[r2SCAN meta-GGA] TiAl3 on top of AlN (10-10): interface energy = 2.16 J/m²
[r2SCAN meta-GGA] IrGa on 3C-SiC(110): interface energy = 1.70 J/m²
[r2SCAN meta-GGA] MgB2 on top of InP (100): interface energy = 0.93 J/m²
[r2SCAN meta-GGA] ZrSi on top of CdTe (001): interface energy = 0.74 J/m²
[r2SCAN meta-GGA] Rh2Si on top of Si (110), with segregated Ba: interface energy = -0.11 J/m²
[r2SCAN meta-GGA] ScSi on top of CdS (10-10): interface energy = -2.01 J/m²
[r2SCAN meta-GGA] MgCu2 on AlN(10-10): interface energy = 1.79 J/m²
[r2SCAN meta-GGA] LaCu2 on top of Ge (110): interface energy = -1.10 J/m²
[r2SCAN meta-GGA] YAu on SiGe(110): interface energy = 0.25 J/m²
[r2SCAN meta-GGA] HfSi on top of Si (111): interface energy = 0.96 J/m²
[r2SCAN meta-GGA] Pd2As on top of ZnO (000-1): interface energy = 1.23 J/m²
[r2SCAN meta-GGA] Li on top of BeTe (001): interface energy = -2.70 J/m²
[r2SCAN meta-GGA] Ta5B6 on Si(001): interface energy = 1.87 J/m²
[r2SCAN meta-GGA] V3Ge on top of AlGaAs2 (001): interface energy = 0.63 J/m²
[r2SCAN meta-GGA] Rh3Se8 on top of 4H-SiC (000-1): interface energy = 1.33 J/m²
[r2SCAN meta-GGA] Tl on top of ZnTe (110): interface energy = 0.188 J/m²
[r2SCAN meta-GGA] HfAl3 on top of Ge (100): interface energy = 1.04 J/m²
[r2SCAN meta-GGA] YSn3 on top of InGaP2 (110): interface energy = 0.10 J/m²
[r2SCAN meta-GGA] Mg on top of CdSe (10-10): interface energy = -1.39 J/m²
[r2SCAN meta-GGA] Hf5Si3 on top of Si (111), with segregated Ba: interface energy = 0.88 J/m²
[r2SCAN meta-GGA] Gd on BAs(110): interface energy = -2.65 J/m²
[r2SCAN meta-GGA] Gd3Si5 on top of Si (110): interface energy = 0.973 J/m²
[r2SCAN meta-GGA] CoSi on top of Si (111), with segregated H: interface energy = 1.49 J/m²
[r2SCAN meta-GGA] NbCrN on top of c-BN (110): interface energy = 2.80 J/m²
[r2SCAN meta-GGA] Pt3Sn on top of c-BN (001): interface energy = 4.61 J/m²
[r2SCAN meta-GGA] Sn on top of 6H-SiC (000-1): interface energy = 1.67 J/m²
[r2SCAN meta-GGA] PtSi on top of Si (111), with segregated Li: interface energy = 0.48 J/m²
[r2SCAN meta-GGA] PdGa5 on top of 3C-SiC (100): interface energy = 0.95 J/m²
[r2SCAN meta-GGA] Ir2Si on top of H-terminated diamond (100): interface energy = 2.13 J/m²